crystal; theory; remark; result
P42/mnm GeO2(100) on P2/c InTaO4(010); r²SCAN+rVV10 with HSE06 band edges; -; "valence offset (film less substrate) -1.90 eV; conduction offset (film less substrate) -3.51 eV"
tetragonal AlInAs2 (112) [zincblende (110)]/tetragonal AlGaAs2 (100) [zincblende (110)] heterojunction, coincidence cell 3; HSE; not checked against measurements; "valence offset (film less substrate) 0.15 eV; conduction offset (film less substrate) -0.20 eV"
cubic BN (110)/cubic Ge (110) heterojunction, coincidence cell 4; r²SCAN+rVV10 with HSE06 band edges; -; "valence offset (film less substrate) -3.02 eV; conduction offset (film less substrate) 2.10 eV"
orthorhombic Sr2Ta2O7 (010)/monoclinic SrNb2O6 (010) heterojunction; r²SCAN+rVV10 with HSE06 band edges; -; "valence offset (film less substrate) 0.0452 eV; conduction offset (film less substrate) -0.108 eV"
tetragonal CuAlS2 (110)/rhombohedral GeTe (11-20) heterojunction; r²SCAN+rVV10 with HSE06 band edges; -; "valence offset (film less substrate) -0.781 eV; conduction offset (film less substrate) 1.65 eV"
tetragonal BaSrTi2O6 (110) [perovskite (100)]/tetragonal ZnSnP2 (100) heterojunction; r²SCAN+rVV10 with HSE06 band edges; -; "valence offset (film less substrate) -2.36 eV; conduction offset (film less substrate) -0.77 eV"
R-3m RbHoO2(0001) on P42/nmc ZrO2(001); r²SCAN+rVV10 with HSE06 band edges; 4f levels left out; "valence offset (film less substrate) 4.55 eV; conduction offset (film less substrate) 3.92 eV"
rhombohedral Bi2Te2Se (0001)/trigonal Ag2BaS2 (0001) heterojunction; r²SCAN+rVV10 with HSE06 band edges; -; "valence offset (film less substrate) -0.285 eV; conduction offset (film less substrate) -1.98 eV"
cubic In2O3 (100)/cubic Ca2Ta2O7 (100) heterojunction; r²SCAN+rVV10 with HSE06 band edges; -; "valence offset (film less substrate) -1.39 eV; conduction offset (film less substrate) -2.50 eV"
Pnma BiCuS2(001) on Pnma InSbS3(001); r²SCAN+rVV10 with HSE06 band edges; -; valence offset (film less substrate) 0.67 eV
cubic NaBr (100)/tetragonal PrOBr (001) heterojunction; r²SCAN+rVV10 with HSE06 band edges; 4f levels left out; "valence offset (film less substrate) 0.480 eV; conduction offset (film less substrate) 0.439 eV"
Fm-3m SnTe(100) on P21/c TaON(11-1); r²SCAN+rVV10 with HSE06 band edges; -; "valence offset (film less substrate) 2.69 eV; conduction offset (film less substrate) -0.137 eV"
cubic AlAs (110)/tetragonal CuAlSe2 (110) heterojunction; r²SCAN+rVV10 with dielectric-dependent hybrid r²SCAN band edges; -; valence offset (film less substrate) 0.17 eV
P3121 AlAsO4(0001) on P-3m1 Ho2O2Se(0001); r²SCAN+rVV10 with HSE06 band edges; 4f levels left out; "valence offset (film less substrate) -4.32 eV; conduction offset (film less substrate) -1.05 eV"
hexagonal BeO (11-20)/rhombohedral Cs2O (0001) heterojunction; r²SCAN+rVV10 with HSE06 band edges; -; "valence offset (film less substrate) -6.01 eV; conduction offset (film less substrate) 1.32 eV"
tetragonal FeGa3 (001)/cubic MgO (100) heterojunction; r²SCAN+rVV10 with HSE06 band edges; -; "valence offset (film less substrate) 3.11 eV; conduction offset (film less substrate) -2.67 eV"